Within PBE, chalcopyrite silver aluminum sulfide is found to have a conventional cell volume of 347.2 Å³ and a number of formula units Z of 4.
Within PET-MAD-S 1.6 (machine-learned potential), Al3In2P2Sb3 in R3m, no. 160 is found to have a conventional cell volume (hexagonal axes) of 832.1 Å³, a number of atoms in the cell of 30 and a volume per atom of 27.74 Å³.
Within HSE06, Fe2RuIrSr2Ge4 in C222, no. 21 is found to have a conventional cell volume of 376.6 Å³ and a number of formula units Z of 2.
Within AM05, PdYLiSi in F-43m, no. 216 is found to have a conventional cell volume of 260.5 Å³ and a number of formula units Z of 4.